When strontium dialuminate (31$\bar{1}$) in C2/c, No. 15 is calculated with r²SCAN, the surface energy γ is 1.3 J m⁻².
When the (10-12) surface of Ba23ZnSb8(BO3)8 in P3m1 is calculated with r²SCAN (remark: may be polar), the surface energy γ is 0.7 J m⁻².
We ran r²SCAN on Ca1 Li2 Se4 Si1 (110) in I$\bar{4}$2m, No. 121 and found that its surface energy γ is 0.4 J m⁻².
We ran r²SCAN on Mn2 Sb1 Te1 (20$\bar{2}$3) in P$\bar{6}$m2, No. 187 and found that its surface energy γ is 0.5 J m⁻².
We ran r2SCAN+rVV10 on K1 Pr1 S4 Si1 (10$\bar{1}$) in P2$_1$, No. 4 (outermost layer Pr, subsurface S) and found that its surface energy γ is 0.5 J m⁻².
When the (111) surface of alpha′-Ag3In in Pm-3m (4.8 Å film) is calculated with PBEsol, the surface energy γ is 0.8 J m⁻².
We ran r²SCAN on Co2 Cu1 Fe8 (50$\bar{1}$) in C2/m, No. 12 and found that its surface energy γ is 2.6 J m⁻².
We ran r²SCAN on S1 Sn4 Te3 (100) in Pmn2$_1$, No. 31 and found that its surface energy γ is 0.1 J m⁻².
When Fe8 Hf3 Ta1 (10$\bar{1}$1) in P3m1, No. 156 is calculated with r²SCAN, the surface energy γ is 2.7 J m⁻².
When Ir2 Mo1 (001) in I4$_1$/amd, No. 141 (11.5 Å film) is calculated with rev-vdW-DF2 (remark: doubtful: it includes the strain energy of another functional's geometry), the surface energy γ is 3.7 J m⁻².
When B1 Li3 O8 P2 (001) in C2/c, No. 15 is calculated with r²SCAN, the surface energy γ is 0.6 J m⁻².
When the (20-23) surface of Sc2SiBSe in P-6m2 is calculated with r²SCAN, the surface energy γ is 1.3 J m⁻².
We ran r2SCAN+rVV10 on the (100) surface of SiTeS in P21/c (ending in Te over S) and found that its surface energy γ is 0.1 J m⁻².
When Al4 Co5 In1 (101) in P4/mmm, No. 123 (5.6 Å film) is calculated with PET-OMat-S (machine-learned potential), the surface energy γ is 2.2 J m⁻².
When Ga8 Mg3 N16 Pb1 Sn4 (114) in I$\bar{4}$m2, No. 119 is calculated with r²SCAN (remark: may be polar), the surface energy γ is 1.4 J m⁻².
We ran r²SCAN on kesterite Ag$_2$FeSnS$_4$ (123) (remark: may be polar) and found that its surface energy γ is 0.4 J m⁻².